C4H5CuN2S3 (#14) by r2SCAN+rVV10 => EFG V_zz (Cu) 4.02 ×10²¹ V/m², η_Q(Cu) 0.96, size of the Cu NMR quadrupolar coupling C_Q 21.4 MHz, highest ν_NQR(Cu) 12.2 MHz
Pt2FeW (#123) by HISS => total magnetic moment per atom 0.87 μ_B/atom
Ga7PAs2Sb4 (#160) by r2SCAN => calculated bandgap 0.00 eV
Sc16Zr2As6P9S3 (#1), small pair separation by PBEsol => N(E) within ~0.4 eV of E_F 0.266 states/eV per atom